Simulation summary

r²SCAN run on Hf2TaVN2 in P4mm finished: density = 12.93 g/cm^3, E_hull (compound itself excluded from the hull) = 15 meV/atom, atomization energy per atom = 7.13 eV per atom, DOS at EF = 0.40 per eV per atom
r²SCAN run on Fe5Al2Si6 in I-4 finished: density = 5.35 g/cm^3, atomization energy per atom = 4.67 eV per atom
r²SCAN run on CrCoIrPdPtZn3 in P4/nmm finished: density = 12.26 g/cm^3, E_hull (compound itself excluded from the hull) = 72 meV/atom, atomization energy per atom = 4.02 eV per atom, DOS at EF = 0.38 per eV per atom
r²SCAN run on Ag2CdSiO4 in I-4 finished: density = 6.56 g/cm^3, E_hull (compound itself excluded from the hull) = 73 meV/atom, atomization energy per atom = 4.32 eV per atom
r²SCAN run on TaRuRhIn in F-43m finished: density = 12.9 g/cm^3
r²SCAN run on Ti3Pd2 in I4/mmm, no spin finished: density = 7.53 g/cm^3, atomization energy per atom = 4.92 eV per atom, DOS at EF = 0.78 per eV per atom
r²SCAN run on Mg3HfO5 in Pc finished: density = 5.81 g/cm^3, E_hull (compound itself excluded from the hull) = 37 meV/atom, atomization energy per atom = 6.07 eV per atom
r2SCAN+U run on Zn2V4O9 in C2/c finished: density = 5.12 g/cm^3, E_hull (compound itself excluded from the hull) = 42 meV/atom